At the DFT-PBEsol level, VCr [Pm-3m] shows a conventional cell volume (Z = 1) of 23.81 Å³ and a volume per atom of 11.91 Å³.
According to rVV10, Bi2S2BrI [Pmm2] (remark: doubtful: it relaxed to a cell whose proportions differ from the given one's by over 8%) has a conventional cell volume (6 atoms) of 199.4 Å³.
At the DFT-r2SCAN level, Pt2NiAl3 [R3m] shows a conventional cell volume (hexagonal axes, Z = 3) of 296.0 Å³ and a volume per atom of 16.45 Å³.
At the DFT-r2SCAN level, calcium nitride (Ca3N2) [P-3m1] shows a conventional cell volume (5 atoms) of 85.65 Å³.
At the DFT (LDA) level, aluminum nitride (AlN) shows a conventional cell volume of 40.59 Å³ and a number of formula units Z of 2.
According to DFT-r2SCAN, AgCd2Cu3Ge2S2Te6 [P1] has a conventional cell volume of 432.3 Å³ and a number of atoms in the cell of 16.
According to DFT-r2SCAN, AlPSi [P3m1] has a conventional cell volume of 122.8 Å³ and a number of atoms in the cell of 6.
According to DFT-r2SCAN, CMo2Os7 [P-6m2] has a conventional cell volume (10 atoms) of 134.6 Å³.
According to r²SCAN+rVV10, BiSb3O6 [P21] has a conventional cell volume of 330.6 Å³, a number of formula units Z of 2 and a volume per atom of 16.53 Å³.
At the DFT-r2SCAN level, MnIn2AlS6 [C2/c] shows a conventional cell volume (Z = 4) of 848.4 Å³.
According to DFT-PBEsol, PtRu [R-3m] has a conventional cell volume (hexagonal axes, 12 atoms) of 170.6 Å³.
At the DFT-r2SCAN level, Cd2MnTe3 [Imm2] shows a conventional cell volume (12 atoms) of 407.0 Å³.